First-principles data

crystal & space group & system & method & result \\
\hline
hexagonal Pd$_6$In$_2$Te & P$\bar{6}$2m, No. 189 & - & r2SCAN & ⟨V$_{Bader}$⟩(Pd) 17.7 Å^3; ⟨V$_{Bader}$⟩(In) 15.8 Å^3; ⟨V$_{Bader}$⟩(Te) 18.3 Å^3 \\
Ca2Ag3RuO6 & C2/m & - & r2SCAN & phonon free energy F$_{ph}$(50 K) 55 meV/atom; phonon free energy F$_{ph}$(100 K) 52 meV/atom; phonon free energy F$_{ph}$(200 K) 38 meV/atom; phonon free energy F$_{ph}$(298 K) 17 meV/atom; phonon free energy F$_{ph}$(600 K) -88 meV/atom; phonon free energy F$_{ph}$(1000 K) -284 meV/atom \\
triclinic C$_{18}$H$_{20}$N$_2$NiO$_4$ & P$\bar{1}$, No. 2 & - & r²SCAN+rVV10 & stiffness matrix element C$_{11}$ 28.0 GPa; stiffness matrix element C$_{12}$ 13.9 GPa; stiffness matrix element C$_{13}$ 10.4 GPa; stiffness matrix element C$_{22}$ 17.9 GPa; stiffness matrix element C$_{23}$ 6.7 GPa; stiffness matrix element C$_{33}$ 28.8 GPa \\
monoclinic SrMn$_3$O$_6$ & Cc, No. 9 & - & HSE06 & calculated minimum vertical gap between the valence and conduction bands 2.23 eV \\
monolayer α-In2Se3 (octahedral In down) on NbSe2 & - & - & r²SCAN+rVV10 & work of separation without relaxation 0.257 J/m2; interlayer distance 3.36 Å; contact work function 5.79 eV; vacuum-level shift ΔE$_{vac}$ upon sheet adsorption -1.39 eV \\
orthorhombic HgZn$_2$S$_2$Se & Imm2, No. 44 & - & SCAN+rVV10 & reciprocal of the direction-averaged inverse hole effective mass 0.256 mₑ \\
hexagonal Ho$_3$Mn$_3$Ga$_2$Si & P$\bar{6}$2m, No. 189 & - & r2SCAN & orbital-resolved DOS at E$_F$ for Ho 5d (eV⁻¹ per Ho atom) 0.53; orbital-resolved DOS at E$_F$ for Mn 3d (eV⁻¹ per Mn atom) 0.50; orbital-resolved DOS at E$_F$ for Ga 4s (eV⁻¹ per Ga atom) 0.008; orbital-resolved DOS at E$_F$ for Ga 4p (eV⁻¹ per Ga atom) 0.24; orbital-resolved DOS at E$_F$ for Si 3p (eV⁻¹ per Si atom) 0.14 \\
monoclinic Y$_2$FeCrO$_6$ & P2$_1$/c, No. 14 & - & r2SCAN & E$_{hull}$ (compound itself excluded from the hull) 3 meV/atom \\
tetragonal K$_4$(O$_2$)Cl$_2$ & I4/mmm, No. 139 & - & BSE on r²SCAN & O K-edge linear dichroism 16.16 Mb; BSE core-exciton binding energy of the first O K-edge peak 3.3 eV \\
trigonal K$_3$AgMn$_2$Cl$_9$ & P$\bar{3}$m1, No. 164 & - & HSE06 & magnitude of the largest Mn magnetic moment within atomic spheres 4.28 μB; magnitude of the largest Ag magnetic moment within atomic spheres 0.18 μB \\
Sr3In2P4 & C2/c & - & r²SCAN+rVV10 & E(VB) − E(VB−1) 0.34 eV \\
Ba2PdPtO6 & #164 & - & r2SCAN & m*$_{DOS}$ (electrons) 4.2 mₑ; effective density of states in the conduction band at 300 K 2.1e+20 per cm³; gap to the next-higher conduction band 0.19 eV; hole effective mass m$_h$* 3.4 mₑ; m$_h$* (DOS) 11 mₑ; effective DOS N$_v$ (T = 300 K) 8.9e+20 per cm³ \\
hexagonal PdIn$_2$Ga$_3$ & P6$_3$/mmc, No. 194 & - & r2SCAN & In quadrupolar coupling magnitude 25.5 MHz; In NQR frequency ν$_{NQR}$ (highest line) 4.25 MHz; main component V$_{zz}$ of the EFG tensor at Ga 2.47 ×10²¹ V/m²; electric field gradient asymmetry η at the gallium nucleus 0.21; Ga quadrupolar coupling magnitude 10.2 MHz; Ga NQR frequency ν$_{NQR}$ (highest line) 5.14 MHz \\
monoclinic Cd$_3$Se$_2$S & Cc, No. 9 & - & r²SCAN+rVV10 & stiffness matrix element C$_{11}$ 82.3 GPa; stiffness matrix element C$_{12}$ 46.8 GPa; stiffness matrix element C$_{13}$ 41.9 GPa; stiffness matrix element C$_{22}$ 82.2 GPa; stiffness matrix element C$_{23}$ 42.1 GPa; stiffness matrix element C$_{33}$ 87.0 GPa \\
monoclinic FrAlP$_2$S$_7$ & C2, No. 5 & - & r²SCAN+rVV10 & E(VB) − E(VB−1) 0.16 eV \\
rhombohedral Au & R$\bar{3}$m, No. 166 & - & r2SCAN & 450 nm reflectance 49 %; 550 nm reflectance 55 %; 633 nm reflectance 82 %; 650 nm reflectance 87 % \\
rhombohedral Sc$_2$In$_2$Se & R$\bar{3}$m, No. 166 & - & r2SCAN & volume 24.0 Å³/atom \\
trigonal Nb$_3$WTi$_2$C$_6$ & P$\bar{3}$m1, No. 164 & - & r2SCAN & ΔH$_f$ -0.69 eV atom⁻¹ \\
monoclinic Fr$_8$Hg$_2$AsP$_3$ & Pm, No. 6 & - & HSE06 & calculated electronic band gap 0.79 eV \\
tetragonal WCrSi$_4$ & P4/mmm, No. 123 & - & r2SCAN & unscreened free-carrier plasma energy ħω_p 2.09 eV; minimum principal-axis bare plasma energy ħω_p,min 1.87 eV; fraction of incident sunlight absorbed by an opaque specimen 55 %; T$_{vis}$ of a 10 nm film 25 %; width of the photon-energy range with hyperbolic dispersion 0.00 eV; average imaginary part of the interband relative permittivity (800–2500 nm) 5.6 \\
orthorhombic Ti$_4$GaN$_2$ & Cmcm, No. 63 & double counting: fixed, bands: r2scan, kelvin: 600 & r²SCAN+DMFT at 600 K with a fixed double counting & proportion of states on the magnetic ions at the poorer edge of the DMFT band gap, defined as 0 if the gap is absent or set by a broad band 0.00 % \\
tetragonal Sc$_2$In$_3$ & P4/m, No. 83 & - & r2SCAN & volume 22.6 Å³/atom \\
orthorhombic TiOF$_2$ & C222$_1$, No. 20 & - & r²SCAN+rVV10 & main component V$_{zz}$ of the EFG tensor at Ti -3.94 ×10²¹ V/m²; electric field gradient asymmetry η at the titanium nucleus 0.51; Ti quadrupolar coupling magnitude 23.5 MHz; Ti NQR frequency ν$_{NQR}$ (highest line) 4.91 MHz \\
Mg2GaSbN4 & Pmn21 & Fe on Mg's site & r²SCAN with HSE06 band edges & zero-phonon line (ZPL) for hole capture at q = 0 2.24 eV; E$_{rel}$ (h⁺ capture at q = 0) 0.36 eV; average vibrational quantum for hole capture by a center of charge 0 72 meV; lower bound on the Huang–Rhys factor S for hole capture in charge state 0 5.0; peak emission energy E$_{em}$ for hole capture at charge 0 (if radiative) 1.89 eV \\
CoAg & R-3m & - & PBEsol+SOC & calculated electronic band gap 0.00 eV \\
SrGe2P2 & P42mc & Sr vacancy, site 2a at 0 0 0, in the growth that favours it most & r²SCAN with HSE06 band edges & midgap formation energy 0.58 eV \\
rhombohedral Sc$_8$PSe$_3$S$_3$ & R$\bar{3}$m, No. 166 & - & r2SCAN & maximum ρλ over the transport axes 48.7 ×10⁻¹⁶ Ω m² \\
K2Ca(SO4)2·H2O & P21/m & (010) surface, ending in K over 2 O, from the bulk band edges & HSE06 & E$_{vac}$ − E$_{CBM}$ -0.76 eV \\
orthorhombic WMoBeB & Amm2, No. 38 & - & r2SCAN & electronic density of states N(E$_F$) with SO coupling 0.38 per eV per atom \\
tetragonal HfTa$_2$Ge$_2$ & P4/mbm, No. 127 & (100)-oriented surface, slab thickness = 10.4 Å & HSE06 & E$_{vac}$ − E$_F$ 4.41 eV \\
rhombohedral CdInPd$_3$Si & R3m, No. 160 & - & AM05 & calculated electronic band gap 0.00 eV \\
tetragonal Ta$_2$VW$_3$ & P4/mmm, No. 123 & - & PBEsol & ΔH$_f$ -0.07 eV atom⁻¹ \\